First-principles data

Task: estimate the DFT (r2SCAN) result for KCO [I4/mmm, tetragonal].
Answer: electron density of states mass 0.73 m_e, effective density of conduction states at 300 K 1.6e+19 per cm³, distance to the next conduction band 1.92 eV, hole mass 2.8 m_e, hole density of states mass 11 m_e and effective density of valence states at 300 K 9.5e+20 per cm³

Task: estimate the DFT (r2SCAN) result for Ca3Fe3N5 [P-1].
Answer: mean Bader basin volume (Ca) 12.6 Å³, mean Bader basin volume (Fe) 9.9 Å³ and mean Bader basin volume (N) 15.7 Å³

Q: What does r2SCAN shifted to the HSE06 gap give for ilmenite-type TaLiO3?
A: The refractive index at long wavelengths is 1.97, the electronic permittivity is 3.90, the refractive index at 589 nm is 2.01, the birefringence at long wavelengths is 0.174, the birefringence at 589 nm is 0.188 and the Abbe number is 39.
As measured, TaLiO3 (R3c) has a refractive index of 2.18, an electronic permittivity of 4.73 (single crystal, at 500 nm, in the basal plane, square of index near 500 nm, not long-wavelength limit) and a size of the birefringence of 0.006 (single crystal, at 589 nm).

Task: estimate the r2SCAN+rVV10 result for Rh2Sr3Sb3 [Cmcm, orthorhombic].
Answer: states at Fermi level with spin-orbit coupling 0.59 per eV per atom

Q: What does DFT (r2SCAN) give for AlKGe3O8 [Cm, monoclinic]?
A: The quadrupole coupling size (Al) is 3.56 MHz and the highest NQR line (Al) is 0.953 MHz.

Q: What does hybrid DFT (HSE06) give for the (010) surface of Ag3AuS2 [Ibam] (6.3 Å film)?
A: The computed smallest direct gap is 3.188 eV.

Q: What does DFT (r2SCAN) give for Pb2PtRb [Cmcm, orthorhombic]?
A: The plasma frequency is 3.39 eV, the rms Fermi velocity is 5.76 ×10⁵ m/s, the resistivity times mean free path is 25.8 ×10⁻¹⁶ Ω m², the lowest plasma frequency is 2.32 eV, the highest plasma frequency is 3.94 eV and the resistivity times mean free path along best axis is 18.9 ×10⁻¹⁶ Ω m².

Task: estimate the MS2 result for MoTa2O8 [Cmm2, orthorhombic] (remark: doubtful).
Answer: mean electron effective mass 3.58 electron masses